{"compound": "PdNb2O6", "space_group": "C2/c", "method": "r²SCAN", "vibrational contribution to the free energy at 50 K [meV atom⁻¹]": 68, "vibrational contribution to the free energy at 100 K [meV atom⁻¹]": 67, "vibrational contribution to the free energy at 200 K [meV atom⁻¹]": 58, "vibrational contribution to the free energy at 298 K [meV atom⁻¹]": 42, "vibrational contribution to the free energy at 600 K [meV atom⁻¹]": -43, "vibrational contribution to the free energy at 1000 K [meV atom⁻¹]": -210}
{"compound": "LiCdIn2Cl5", "space_group": "Cmc21", "method": "r2SCAN+rVV10", "enthalpy of formation [eV atom⁻¹]": -1.37}
{"compound": "As2Se2S", "space_group": "C2/m", "system": "S and Se on each other's sites, charge: 0", "method": "r2SCAN+rVV10", "energy cost of swapping two nearby atoms [eV]": -0.01}
{"compound": "Ba2GeF8", "space_group": "C2/m", "method": "r²SCAN", "mass density [g/cm^3]": 4.94}
{"compound": "Tl2SrCr2O8", "space_group": "R-3m", "method": "r²SCAN", "average volume per atom [Å^3/atom]": 15.8}
{"compound": "LaIrIn", "space_group": "C2/m", "method": "r²SCAN", "magnitude of the In quadrupole coupling constant [MHz]": 230, "position of the highest-frequency peak in the indium NQR spectrum [MHz]": 35.8}
{"compound": "Rb2InLaI6", "space_group": "R3", "system": "at 1 gigapascals", "method": "r²SCAN", "lowest optical-branch frequency at the BZ center (negative for an imaginary mode) [cm⁻¹]": 25.80}
{"compound": "NaCaPaO4", "space_group": "Imma", "method": "r2SCAN shifted to the HSE06 gap", "real part of the refractive index for E ∥ a at 589 nm": 1.71, "refractive index along the b axis at 589 nm": 1.83, "n (E ∥ c, λ = 589 nm)": 1.83}
{"compound": "Au4In2Ga", "space_group": "Cmcm", "method": "r²SCAN", "real part of the dielectric function at 633 nm": -19, "absorptive part ε_2 of the complex permittivity for 633 nm light": 18}
{"compound": "Li2BaMg(PO4)2", "space_group": "P-3", "system": "at 600 K", "method": "r²SCAN", "lattice thermal conductivity along the a axis within a single 100 nm grain [W/(m K)]": 1.8, "single-grain lattice thermal conductivity κ_l (b axis, 100 nm grain) [W/(m K)]": 1.8, "κ_L along c in a single 100 nm grain [W/(m K)]": 1.2}
{"compound": "Cr2CoGa", "space_group": "P42/mmc", "method": "r²SCAN", "largest site-resolved magnetic moment [μB]": 2.73, "magnetisation μ_0M [T]": 0.29, "absolute spin polarisation at the Fermi level [%]": 7, "E(lowest non-FM order) − E(FM) [meV per magnetic atom]": -219, "measured": "Cr2CoGa (phase not stated): saturation magnetisation 0.0528 T (possibly incomplete atomic order)"}
{"compound": "amorphous Pr0.6Zr0.4O1.03N0.44 on 4H-SiC", "method": "r²SCAN", "remark": "a learned potential made the glass", "gate dielectric density [g/cm^3]": 5.930, "optical dielectric constant of the insulator": 5.136}